Crystal; Symmetry; Functional; Remark; Magnetic moment [μB/formula unit]
InMg4Te30O65; R-3; r²SCAN; the magnetic order is undecided; 0.67